Within DFT-PBEsol, Pb4Sn2SeSTe4 (space group Cm) is found to have a D_calc of 7.690 g/cm3, a mean distance to the closest neighbouring atom of 3.064 Å, an a of 22.91 Å, a b lattice parameter of 4.415 Å, a c-axis length of 7.643 Å and a ∠(a, c) of the conventional cell of 109.5 degrees. SrPbS2 (space group P4/nmm) was studied in DFT-r2SCAN, where its D_calc equals 5.49 g/cm3 and its atomization energy per atom equals 4.19 eV per atom. Within r2SCAN+rVV10, amorphous Al52Mg24Zr24 oxide (remark: a learned potential made the glass) is found to have a material density of 3.858 g/cm3, an elastic modulus (E) of 149.682 GPa, an average coordination number of the cations of 5.130, a mean nearest-neighbour bond distance of 1.957 Å and a ΔE_form of -3.279 eV per atom. Within r2SCAN+rVV10, intermetallic Ba2Bi (space group I4/mmm) is found to have a D_calc of 6.04 g/cm3, a ΔE vs. competing phases of 20 meV atom⁻¹, an atomization energy per atom of 3.34 eV per atom and a total density of states (TDOS) at E_F of 0.41 per eV per atom. Within r2SCAN+rVV10, Ag3NSeO3 (space group R3c) is found to have a D_calc of 6.64 g/cm3, a ΔE vs. competing phases of 331 meV atom⁻¹ and an atomization energy per atom of 3.31 eV per atom. Pb4As2S6ICl (space group Pmn2_1) was studied in r2SCAN+rVV10, where its D_calc equals 6.08 g/cm3. As measured, Pb4As2S6ICl (mutnovskite, Pnma) has a density of 6.177 g/cm³ (calculated from X-ray cell). Within r2SCAN+rVV10, amorphous Ge52Si25La23 oxide (remark: a learned potential made the glass) is found to have a material density of 4.190 g/cm3, an elastic modulus (E) of 64.472 GPa, an average coordination number of the cations of 4.812, a mean nearest-neighbour bond distance of 1.991 Å and a ΔE_form of -2.498 eV per atom. Within DFT-r2SCAN, Hf3ScTa4Ga4 (space group I4mm) is found to have a D_calc of 11.70 g/cm3, a mean distance to the closest neighbouring atom of 2.785 Å, an a of 5.498 Å, a c-axis length of 14.87 Å, a mean nearest-neighbour (NN) distance of scandium for a coordination number of 9 of 3.013 Å and a mean nearest-neighbour (NN) distance of hafnium for a coordination number of 9 of 3.000 Å. beryllium telluride (space group F-43m) was studied in r2SCAN+rVV10, where its D_calc equals 5.06 g/cm3, its ΔE vs. competing phases equals -461 meV atom⁻¹ and its atomization energy per atom equals 3.66 eV per atom. When it is measured, the density is 5.09 g/cm³ (zincblende, calculated density) and the cohesive energy is 661 kJ/mol (heats of formation). Within r2SCAN+rVV10, non-crystalline Ta2O5-Al2O3 (molar ratio 75:25) (remark: a learned potential made the glass) is found to have a material density of 6.74 g/cm3. Within r2SCAN+D3(BJ), In4SSe3Te2 (space group R3m) is found to have a D_calc of 6.110 g/cm3, a mean distance to the closest neighbouring atom of 2.751 Å, an a of 4.016 Å, a c-axis length of 57.42 Å and a mean first-shell distance at the In site of 2.821 Å. Pb2TiO5 (space group Ima2) was studied in DFT-r2SCAN, where its D_calc equals 8.21 g/cm3, its ΔE vs. competing phases equals 24 meV atom⁻¹ and its atomization energy per atom equals 4.99 eV per atom. Within DFT-r2SCAN, Ba2Sb2Te5 (space group I4/mmm) is found to have a D_calc of 6.00 g/cm3, a ΔE vs. competing phases of 230 meV atom⁻¹, an atomization energy per atom of 3.06 eV per atom and a total density of states (TDOS) at E_F of 0.64 per eV per atom. non-crystalline SiO2-B2O3 (molar ratio 97.4:2.6) was studied in r2SCAN+rVV10 (remark: a learned potential made the glass), where its material density equals 2.24 g/cm3. Within DFT-r2SCAN, intermetallic NaMgAu (space group Pnma) is found to have a D_calc of 6.07 g/cm3, a ΔE vs. competing phases of 23 meV atom⁻¹, an atomization energy per atom of 2.45 eV per atom and a total density of states (TDOS) at E_F of 0.34 per eV per atom. Within DFT-r2SCAN, potassium metaphosphate (space group R3m) is found to have a D_calc of 2.377 g/cm3, a mean distance to the closest neighbouring atom of 1.724 Å, an a of 5.792 Å and an average of the 3 shortest interatomic distances from the P site of 1.479 Å. Measurements on KPO3 (phase not stated) find a density of 2.39 g/cm³.